Calculated properties

Formula; Space group; Theory; Result
ScRhIrSi2; I-4m2; r2SCAN; "energy above hull 0.0 meV/atom; cohesive energy 6.26 eV/atom; states at Fermi level 0.40 per eV per atom; unenhanced Sommerfeld coefficient 4.70 mJ/(mol K²); density 8.49 g/cm³; formation energy with spin-orbit coupling -1.069 eV/atom"
La7Ge3; P63mc; r2SCAN; "energy above hull 0.0 meV/atom; cohesive energy 4.61 eV/atom; states at Fermi level 0.45 per eV per atom; unenhanced Sommerfeld coefficient 10.5 mJ/(mol K²); density 6.14 g/cm³"